Mg6MnS8 (#225), (110)-oriented surface, terminated by half a layer of S over half a layer of Mg, half a layer of S and Mg2MnS4 | r²SCAN | empty surface states below conduction bottom 0.35 eV | tensile surface stress averaged over directions 0.5 N/m
SrTe3O8 (#84), (211)-oriented surface, terminated by half a layer of O over Te (out of TeO), O (out of TeO), half a layer of O and SrO | r²SCAN | empty surface states below conduction bottom 0.19 eV | tensile surface stress averaged over directions 0.2 N/m
Ba3Al2N4 (Pnna), (001) surface, ending in 3 Ba over 2 N | r²SCAN (remark: The ionisation energy lies outside the usual range, so it may be wrong) | empty surface states below conduction bottom 1.50 eV | tensile surface stress averaged over directions 1.5 N/m
MgTi2O2(PO4)2 (P21/c), (001) surface, ending in Ti over 2 O | r²SCAN | empty surface states below conduction bottom 0.45 eV | tensile surface stress averaged over directions 0.2 N/m
LMP (#63), (001)-oriented surface, terminated by half a layer of Mn over O | r²SCAN+U | empty surface states below conduction bottom 0.87 eV | tensile surface stress averaged over directions 0.9 N/m
NaNiF3 (Pnma), (001) surface, ending in 2 F over F | r²SCAN+U | empty surface states below conduction bottom 0.70 eV | tensile surface stress averaged over directions 0.5 N/m
Lu3CuO6 (P-1), (012) surface, ending in O over O and LuO | r²SCAN | empty surface states below conduction bottom 0.41 eV | tensile surface stress averaged over directions 2.8 N/m